Computed values

zinc blende magnesium selenide (space group F$\bar{4}$3m) by HSE06+D3 => formation energy -1.4 eV per atom; vs measured: MgSe (phase not stated): formation enthalpy = -272.9 kJ/mol